r²SCAN predicts that Cu6InSn in P-6m2, no. 187 has a cell volume (Z = 1) of 112.0 Å³ and a volume per atom of 13.99 Å³.
PET-OMAD-S (machine-learned potential) gives Pb2SiGe5 in Cm a cell volume of 424.0 Å³ and a number of formula units Z of 2.
r²SCAN+rVV10 predicts that In4Ga3P6Sb in R3m has a cell volume V (hexagonal axes) of 1022 Å³ and a number of formula units Z of 3.
LDA gives TiNb2Mo in Fm-3m a unit cell volume of 257.8 Å³ and a number of formula units Z of 4.
PBEsol predicts that CrV7 in I4/mmm, no. 139 has a volume of the unit cell (Z = 2) of 202.9 Å³.
r²SCAN+rVV10 predicts that ClLa2Rh2 in P-6m2, no. 187 has a cell volume of 127.6 Å³ and a number of formula units Z of 1.
PBEsol predicts that CaGe4O9 in C2, no. 5 has a unit cell volume (Z = 2) of 338.8 Å³.
rMS-RPBEl gives Hf4CrC2Te in P-6m2 (remark: doubtful) a unit cell volume (Z = 1) of 135.1 Å³.